Computed values

LiYb3Cd2 in P-3m1; r2SCAN meta-GGA; ΔE_f -0.27 eV per atom
HfWO4 in P-1; r2SCAN meta-GGA; ΔE_f -2.86 eV per atom
Hf2N in P42/mnm, No. 136; r2SCAN meta-GGA; ΔE_f -1.35 eV per atom
Ti3B2O in C2/m, No. 12; RPA@r2SCAN; ΔE_f -1.26 eV per atom
RbOsHBr6 in P1; r2SCAN+rVV10; ΔE_f -0.61 eV per atom
Pb2MnO4 in P-421c, No. 114; revPBE; ΔE_f -1.27 eV per atom
Fe2Pd in Immm, No. 71; r2SCAN meta-GGA; ΔE_f -0.05 eV per atom
MnPdO4 in P21/c, No. 14; r2SCAN meta-GGA; ΔE_f -1.21 eV per atom
CaAu2Ga6 in P4/mmm, No. 123; r2SCAN meta-GGA; ΔE_f -0.23 eV per atom
NiAu2 in I4/mmm, No. 139; r2SCAN meta-GGA; ΔE_f 0.08 eV per atom
PtSn6Sb in C2/m; r2SCAN meta-GGA; ΔE_f -0.07 eV per atom
Cu2ZnGeTe3S in Cm, No. 8; r2SCAN meta-GGA; ΔE_f -0.28 eV per atom